crystal, symmetry, system, method, remark, result
Pt₃Th, "Pm3̄m, cubic", -, "r2SCAN, harmonic, at constant volume", -, harmonic vibrational heat capacity at 298 K calculated with r2SCAN 97.6 J/(mol K)
Ga₆MgCa₅, "Immm, orthorhombic", -, DFT (r2SCAN), -, energy above hull (E_hull) 78 meV per atom; energy of cohesion 2.87 eV per atom; DOS(EF) 0.31 per eV per atom; unrenormalized Sommerfeld coefficient γ0 8.8 mJ/(mol K²); density ρ 3.84 g cm⁻³
Sc2Ti2CBi2, I4/mmm, -, DFT (r2SCAN), -, energy above hull (E_hull) 88 meV per atom; energy of cohesion 4.95 eV per atom; DOS(EF) 0.56 per eV per atom; unrenormalized Sommerfeld coefficient γ0 9.24 mJ/(mol K²); density ρ 7.35 g cm⁻³; formation energy E_f calculated with spin–orbit coupling (SOC) -0.699 eV per atom
TaFeRh6, P4/mmm, -, DFT (r2SCAN), -, energy above hull (E_hull) 15 meV per atom; energy of cohesion 6.03 eV per atom; DOS(EF) 0.62 per eV per atom; unrenormalized Sommerfeld coefficient γ0 11.76 mJ/(mol K²); density ρ 12.68 g cm⁻³; formation energy E_f calculated with spin–orbit coupling (SOC) -0.369 eV per atom
RuHfSi, "P6̄2m, hexagonal", -, DFT (r2SCAN), -, energy above hull (E_hull) 12 meV per atom; energy of cohesion 6.76 eV per atom; DOS(EF) 0.38 per eV per atom; unrenormalized Sommerfeld coefficient γ0 2.73 mJ/(mol K²); density ρ 10.98 g cm⁻³; formation energy E_f calculated with spin–orbit coupling (SOC) -0.984 eV per atom
In₃Ni₂, "P3̄m1, trigonal", -, PBEsol+DMFT, -, Sommerfeld coefficient γ 4.950 mJ/(mol K²)
Cr₆C, "C2/m, monoclinic", -, "PET-OMat, harmonic, on a structure that the potential relaxed and DFT didn't", -, MLIP ratio of the top to the bottom of the first phonon gap (1 if gapless) 1.12; ZPE (MLIP) 55.1 meV per atom; vibrational contribution to the entropy at T = 298 K (ML potential) 144.2 J/(mol K)
Hf3RhAu2Al3, P-62m, -, DFT (r2SCAN), -, energy above hull (E_hull) 0.0 meV per atom; energy of cohesion 5.46 eV per atom; DOS(EF) 0.40 per eV per atom; unrenormalized Sommerfeld coefficient γ0 8.37 mJ/(mol K²); density ρ 11.62 g cm⁻³; formation energy E_f calculated with spin–orbit coupling (SOC) -0.811 eV per atom
Cu₂Pd₅Ti, "I4/mmm, tetragonal", -, DFT (r2SCAN), -, energy above hull (E_hull) 0.0 meV per atom; energy of cohesion 4.52 eV per atom; DOS(EF) 0.28 per eV per atom; unrenormalized Sommerfeld coefficient γ0 5.28 mJ/(mol K²); density ρ 10.47 g cm⁻³
Al₄Au₃La, "P4/mmm, tetragonal", "temperature: melting, phases: both", "ab initio molecular dynamics (r2SCAN, at a learned potential's melting point)", -, enthalpy of fusion from ab initio molecular dynamics 193.6 kJ/mol; volume change on melting 3.2 %; mass density of the liquid phase from first-principles molecular dynamics at the computed melting point 8.06 g cm⁻³; AIMD density of states at the Fermi level of the liquid at the calculated melting point 0.42 per eV and atom; solid-phase volume Vs at the calculated Tm (AIMD) 20.90 Å³/atom
AlPd₂Mg, "P4/mmm, tetragonal", -, DFT (r2SCAN), -, energy above hull (E_hull) 0.0 meV per atom; energy of cohesion 4.21 eV per atom; DOS(EF) 0.35 per eV per atom; unrenormalized Sommerfeld coefficient γ0 3.32 mJ/(mol K²); density ρ 7.31 g cm⁻³
non-crystalline Ga₁₅.₉Sn₁₄.₇Zn₈.₁O₆₁.₃, -, -, r2SCAN+rVV10, a learned potential made the glass, S_vib at T = 300 K 2.41 k_B per atom; zero-point energy 68.0 meV per atom
GaRh₆Co, "C2/m, monoclinic", -, DFT (r2SCAN), -, energy above hull (E_hull) 32 meV per atom; energy of cohesion 5.19 eV per atom; DOS(EF) 0.73 per eV per atom; unrenormalized Sommerfeld coefficient γ0 13.76 mJ/(mol K²); density ρ 11.49 g cm⁻³
NiCo₄, "Immm, orthorhombic", -, DFT (r2SCAN), -, energy above hull (E_hull) 28 meV per atom; energy of cohesion 4.70 eV per atom; DOS(EF) 0.86 per eV per atom; unrenormalized Sommerfeld coefficient γ0 10.20 mJ/(mol K²); density ρ 9.12 g cm⁻³
Ca2AgSn2, C2/m, -, DFT (r2SCAN), -, energy above hull (E_hull) 10 meV per atom; energy of cohesion 3.34 eV per atom; DOS(EF) 0.33 per eV per atom; unrenormalized Sommerfeld coefficient γ0 3.85 mJ/(mol K²); density ρ 5.23 g cm⁻³; formation energy E_f calculated with spin–orbit coupling (SOC) -0.632 eV per atom
Al₂Co₃Ti(010) slab, "Cmmm, orthorhombic", 12.2 Å film, PBEsol+DMFT, -, Sommerfeld coefficient γ 12.420 mJ/(mol K²)
"amorphous zirconium-copper-aluminum (67 at.% Zr, 28 at.% Cu and 5 at.% Al)", -, -, DFT (r2SCAN), a learned potential made the glass, S_vib at T = 300 K 4.56 k_B per atom; zero-point energy 26.4 meV per atom
Al₂Pt₂Co₂MnTi, "P4̄m2, tetragonal", -, DFT (r2SCAN), -, energy above hull (E_hull) 0.0 meV per atom; energy of cohesion 5.28 eV per atom; DOS(EF) 0.26 per eV per atom; unrenormalized Sommerfeld coefficient γ0 4.88 mJ/(mol K²); density ρ 10.1 g cm⁻³; formation energy E_f calculated with spin–orbit coupling (SOC) -0.787 eV per atom
non-crystalline antimony-selenium (23 at.% Sb and 77 at.% Se), -, -, r2SCAN+rVV10, a learned potential made the glass, S_vib at T = 300 K 5.40 k_B per atom; zero-point energy 22.5 meV per atom
ZnCo₂La₆, "Immm, orthorhombic", -, DFT (r2SCAN), -, energy above hull (E_hull) 36 meV per atom; energy of cohesion 3.92 eV per atom; DOS(EF) 0.83 per eV per atom; unrenormalized Sommerfeld coefficient γ0 17.64 mJ/(mol K²); density ρ 6.72 g cm⁻³
SrC₂-II, "C2/c, monoclinic", -, DFT (r2SCAN), -, lowest zone-centre optic mode frequency (negative when imaginary) 65.17 cm^-1; average linear thermal expansion coefficient at 300 K 14.83 ppm/K; average Grüneisen parameter at 300 K 1.185; heat capacity at 300 K under constant pressure 62.55 J/(mol K); entropy S at T = 298.15 K 82.92 J/(mol K)
InRh₈La₃, "R3m, rhombohedral", -, DFT (r2SCAN), -, energy above hull (E_hull) 52 meV per atom; energy of cohesion 5.39 eV per atom; DOS(EF) 0.95 per eV per atom; unrenormalized Sommerfeld coefficient γ0 26.9 mJ/(mol K²); density ρ 10.26 g cm⁻³
Sc₆Ge₂SbS₃, "C2/m, monoclinic", -, DFT (r2SCAN), -, energy above hull (E_hull) 48 meV per atom; energy of cohesion 5.14 eV per atom; DOS(EF) 0.23 per eV per atom; unrenormalized Sommerfeld coefficient γ0 6.4 mJ/(mol K²); density ρ 4.33 g cm⁻³; formation energy E_f calculated with spin–orbit coupling (SOC) -1.534 eV per atom
Ir₂RhTi₄, "R3̄m, rhombohedral", -, DFT (r2SCAN), -, energy above hull (E_hull) 39 meV per atom; energy of cohesion 6.30 eV per atom; DOS(EF) 0.54 per eV per atom; unrenormalized Sommerfeld coefficient γ0 8.96 mJ/(mol K²); density ρ 9.94 g cm⁻³; formation energy E_f calculated with spin–orbit coupling (SOC) -0.808 eV per atom